First-principles data

When RuCuIr₂ (Fm3̄m) is calculated with SCAN, the net magnetic moment is 0.00 μB/formula unit. We ran r²SCAN on Ag2MgO2 (P-1) and found that its magnetic moment is 0.00 μB per formula unit.